Calculated properties

Q: What does DFT-r2SCAN give for Sn<sub>3</sub>Au<sub>4</sub>Ag<sub>2</sub> [C2/m]?
A: The free-carrier plasma energy without interband screening is 5.81 eV, the smallest eigenvalue of the unscreened plasma frequency tensor is 4.22 eV, the energy of the lowest plasmon mode is 11.11 eV, the negative of the ratio of the real to the imaginary part of the permittivity at 633 nm is 0.73, the solar absorptance of an opaque sample is 30 % and the luminous transmittance T<sub>lum</sub> for a 10 nm thin film is 25 %.

Task: estimate the DFT-r2SCAN result for Ir<sub>4</sub>RhV<sub>5</sub> [P4/mmm].
Answer: free-carrier plasma energy without interband screening 6.13 eV, smallest eigenvalue of the unscreened plasma frequency tensor 5.32 eV, energy of the lowest plasmon mode 12.37 eV, solar absorptance of an opaque sample 37 %, luminous transmittance T<sub>lum</sub> for a 10 nm thin film 11 % and width of the hyperbolic region 0.00 eV

Q: What does DFT-r2SCAN give for PdSbAs<sub>2</sub> [C2/m]?
A: The free-carrier plasma energy without interband screening is 6.21 eV, the smallest eigenvalue of the unscreened plasma frequency tensor is 5.47 eV, the energy of the lowest plasmon mode is 17.56 eV, the negative of the ratio of the real to the imaginary part of the permittivity at 633 nm is 0.34, the solar absorptance of an opaque sample is 35 % and the luminous transmittance T<sub>lum</sub> for a 10 nm thin film is 21 %.

Q: What does DFT-r2SCAN give for SrYAuSi3 [Fmmm]?
A: The free-carrier plasma energy without interband screening is 3.22 eV, the smallest eigenvalue of the unscreened plasma frequency tensor is 2.93 eV, the energy of the lowest plasmon mode is 14.19 eV, the solar absorptance of an opaque sample is 55 %, the luminous transmittance T<sub>lum</sub> for a 10 nm thin film is 22 % and the width of the hyperbolic region is 0.00 eV.

Task: estimate the DFT-r2SCAN result for AlAg<sub>2</sub>Y [Fm-3m].
Answer: free-carrier plasma energy without interband screening 4.92 eV, energy of the lowest plasmon mode 12.54 eV, solar absorptance of an opaque sample 44 %, luminous transmittance T<sub>lum</sub> for a 10 nm thin film 23 % and average interband contribution to Im(ε) in the 800–2500 nm range 21

Task: estimate the DFT-r2SCAN result for Rh<sub>4</sub>HfMg<sub>3</sub> [R-3m].
Answer: free-carrier plasma energy without interband screening 5.32 eV, smallest eigenvalue of the unscreened plasma frequency tensor 5.01 eV, energy of the lowest plasmon mode 15.13 eV, negative of the ratio of the real to the imaginary part of the permittivity at 633 nm 0.39, solar absorptance of an opaque sample 40 % and luminous transmittance T<sub>lum</sub> for a 10 nm thin film 30 %

Q: What does DFT-r2SCAN give for Pd3GaSn [P21/m]?
A: The free-carrier plasma energy without interband screening is 4.92 eV, the smallest eigenvalue of the unscreened plasma frequency tensor is 4.41 eV, the energy of the lowest plasmon mode is 12.25 eV, the negative of the ratio of the real to the imaginary part of the permittivity at 633 nm is 0.37, the solar absorptance of an opaque sample is 38 % and the luminous transmittance T<sub>lum</sub> for a 10 nm thin film is 29 %.

Q: What does DFT-r2SCAN give for RhPtO<sub>2</sub> [R-3m]?
A: The free-carrier plasma energy without interband screening is 4.37 eV, the smallest eigenvalue of the unscreened plasma frequency tensor is 0.12 eV, the energy of the lowest plasmon mode is 9.21 eV, the onset of interband transitions is 0.42 eV, the solar absorptance of an opaque sample is 52 % and the luminous transmittance T<sub>lum</sub> for a 10 nm thin film is 33 %.